At the PBEsol level, MnP-type CoP shows a volume of the unit cell of 88.49 Å³ and a number of atoms in the cell of 8.
According to MACE-MPA-0 (machine-learned potential), Cu$_2$Pd$_3$ in R$\bar{3}$m, No. 166 has a unit cell volume (hexagonal axes, 15 atoms) of 213.6 Å³.
At the HSE06 level, Ir$_2$CoFe$_{13}$ in P4/mmm, No. 123 shows a conventional cell volume (16 atoms) of 203.3 Å³ and a volume per atom of 12.71 Å³.
According to r2SCAN+rVV10, RhPo$_6$Cl$_3$ in R$\bar{3}$c, No. 167 has a volume of the unit cell (hexagonal axes, 60 atoms) of 1880 Å³ and a volume per atom of 31.34 Å³.
At the rVV10 level, C4H6O2 in Fdd2 shows a unit cell volume of 866.7 Å³ and a number of atoms in the cell of 96.
At the r2SCAN level, Co8GaGe7 in R3 shows a cell volume V (hexagonal axes, 48 atoms) of 584.2 Å³.
According to PBEsol, HfNiPb in F-43m has a unit cell volume (12 atoms) of 229.1 Å³ and a volume per atom of 19.09 Å³.
According to LDA, Pb$_3$Si$_4$Ge$_7$ in R3m, No. 160 has a unit cell volume (hexagonal axes, 42 atoms) of 1010 Å³.
According to r2SCAN, PbCdSr$_2$S$_4$ in P2/m, No. 10 has a conventional cell volume (8 atoms) of 204.5 Å³ and a volume per atom of 25.57 Å³.
At the r2SCAN+rVV10 level, C$_6$H$_8$NNaO$_5$ in Ima2, No. 46 shows a volume of the unit cell of 836.6 Å³, a number of atoms in the cell of 84 and a volume per atom of 9.960 Å³.
At the r2SCAN level, ZnEuH$_4$ in P2$_1$/m, No. 11 shows a volume of the conventional unit cell (12 atoms) of 134.2 Å³ and a volume per atom of 11.18 Å³.
According to r2SCAN, scheelite-type HfGeO$_4$ has a unit cell volume (Z = 4) of 246.2 Å³.